Calculated properties

| Compound | Symmetry | Theory | Result |
|---|---|---|---|
| TiTaW14 intermetallic | Cmmm | r²SCAN | E above hull 10 meV/atom; cohesive energy of the solid 7.82 eV atom⁻¹; electronic density of states at the Fermi level N(E_F) 0.34 per eV per atom; bare linear specific-heat coefficient γ_b 13.0 mJ/(mol K²); crystallographic density D_x 18.21 g cm⁻³; DFT+SOC formation energy -0.049 eV atom⁻¹ |
| vanadium phosphide (VP3) | Imm2 | r²SCAN | E above hull 134 meV/atom; cohesive energy of the solid 4.10 eV atom⁻¹; electronic density of states at the Fermi level N(E_F) 0.07 per eV per atom; bare linear specific-heat coefficient γ_b 0.68 mJ/(mol K²); crystallographic density D_x 4.21 g cm⁻³ |
| CrFePt14 intermetallic | P4/mmm | r²SCAN | E above hull 16 meV/atom; cohesive energy of the solid 5.65 eV atom⁻¹; electronic density of states at the Fermi level N(E_F) 1.20 per eV per atom; bare linear specific-heat coefficient γ_b 45.1 mJ/(mol K²); crystallographic density D_x 19.63 g cm⁻³; DFT+SOC formation energy -0.157 eV atom⁻¹ |
| La3AgAu2 intermetallic | P4/mmm | r²SCAN | E above hull 44 meV/atom; cohesive energy of the solid 4.23 eV atom⁻¹; electronic density of states at the Fermi level N(E_F) 0.76 per eV per atom; bare linear specific-heat coefficient γ_b 10.74 mJ/(mol K²); crystallographic density D_x 9.36 g cm⁻³; DFT+SOC formation energy -0.661 eV atom⁻¹ |